With r2SCAN+D3(BJ), we obtain for Pt5SSe8Te (No. 156) a volume of the conventional unit cell of 315.7 Å³ and a number of atoms in the cell of 15.
With DFT-LDA, we obtain for Ir3O8 (Cmmm) a unit cell volume (Z = 2) of 241.4 Å³.
Calculations on WRu2Co (No. 166) with DFT (PBEsol) yield a unit cell volume (hexagonal axes, 12 atoms) of 161.3 Å³.
Calculations on TiTaRu2 (No. 123) with PET-MAD-S 1.6 (machine-learned potential) yield a cell volume (4 atoms) of 61.02 Å³.
With r2SCAN meta-GGA, we obtain for La2AuGaAl6 (P4mm) a unit cell volume of 207.6 Å³ and a number of atoms in the cell of 10.
Calculations on CdZn4Te5 (No. 82) with r2SCAN meta-GGA yield a volume of the unit cell (20 atoms) of 595.6 Å³.
Calculations on CoHf6Cl15 (No. 229) with r2SCAN meta-GGA yield a unit cell volume of 1052 Å³ and a number of atoms in the cell of 44.
Calculations on CaZn2As2 (No. 164) with DFT-LDA yield a unit cell volume (Z = 1) of 97.85 Å³.
Calculations on Gd3BiTa12O36 (No. 8) with r2SCAN meta-GGA yield a cell volume of 1316 Å³, a number of formula units Z of 2 and a volume per atom of 12.65 Å³.
Calculations on SrCa3Pb6Ga2 (R3m) with r2SCAN meta-GGA yield a cell volume (hexagonal axes) of 1075 Å³ and a number of formula units Z of 3.
With DFT (PBEsol), we obtain for BaSrMo2O6 (No. 123) a conventional cell volume (10 atoms) of 126.8 Å³.
With HSE06 hybrid DFT, we obtain for GaVO4 (No. 88) (remark: doubtful: it relaxed to a cell whose proportions differ from the given one's by over 8%) a unit-cell volume (Z = 4) of 318.7 Å³.
With DFT (PBEsol), we obtain for AgMg2GaSe4 (I-42m) a unit cell volume (16 atoms) of 403.2 Å³.
Calculations on Li2BiNbO6 (No. 146) with SevenNet-0 (machine-learned potential) yield a unit-cell volume (hexagonal axes) of 347.6 Å³ and a number of atoms in the cell of 30.
Calculations on CSi3O8 (Cmmm) with PBE+D3(BJ) yield a conventional cell volume (Z = 2) of 182.6 Å³.
With r2SCAN meta-GGA, we obtain for Hf2ZrNbN4 (No. 156) a unit-cell volume (8 atoms) of 91.70 Å³.
Calculations on CsLuO2 (No. 11) with r2SCAN meta-GGA yield a unit-cell volume of 658.2 Å³, a number of formula units Z of 8 and a volume per atom of 20.57 Å³.
Calculations on Na3Ti4O9 (C2/m) with r2SCAN meta-GGA yield a cell volume V of 347.5 Å³ and a number of atoms in the cell of 32.
With rMS-RPBEl, we obtain for BaNiZnF6 (No. 149) a conventional cell volume of 146.1 Å³ and a number of atoms in the cell of 9.
Calculations on Ag3CuAu2Sn2 (Pm) with DFT (PBEsol) yield a unit cell volume of 140.7 Å³ and a number of atoms in the cell of 8.
Calculations on Tl2HfSb2O6 (No. 12) with r2SCAN+rVV10 yield a unit cell volume of 382.1 Å³ and a number of atoms in the cell of 22.
Calculations on anatase TiO2 (I41/amd) with GFN1-xTB (tight binding) yield a cell volume of 122.1 Å³ and a number of atoms in the cell of 12.
Calculations on Cd4Hg2MgZnTe8 (P1) with DFT (PBEsol) yield a cell volume V of 533.8 Å³ and a number of formula units Z of 1.
Calculations on NaLi2I3Br6 (No. 12) with PET-OMat-S (machine-learned potential) yield a volume of the conventional unit cell of 833.0 Å³ and a number of formula units Z of 2.
With r2SCAN meta-GGA, we obtain for Mg3TaN4 (No. 139) a unit-cell volume of 165.0 Å³ and a number of formula units Z of 2.
Calculations on Ca2BiNbO6 (No. 123) with revPBE yield a conventional cell volume of 155.8 Å³, a number of atoms in the cell of 10 and a volume per atom of 15.58 Å³.
Calculations on Pb2SnGeS5 (No. 36) with r2SCAN+rVV10 yield a cell volume (36 atoms) of 877.7 Å³.
With AM05, we obtain for Ru (Fm-3m) a volume of the conventional unit cell of 53.18 Å³, a number of atoms in the cell of 4 and a volume per atom of 13.30 Å³.
Calculations on Ag2Bi (No. 191) with DFT (PBE) yield a unit cell volume of 68.26 Å³ and a number of formula units Z of 1.
With r2SCAN meta-GGA, we obtain for Y3BiO4Br4 (No. 99) a volume of the conventional unit cell (12 atoms) of 255.1 Å³.
Calculations on CSi7 (No. 115) with GFN1-xTB (tight binding) yield a unit-cell volume (Z = 1) of 150.5 Å³ and a volume per atom of 18.82 Å³.
Calculations on Ti2VWC4 (No. 119) with r2SCAN meta-GGA yield a conventional cell volume (16 atoms) of 157.4 Å³.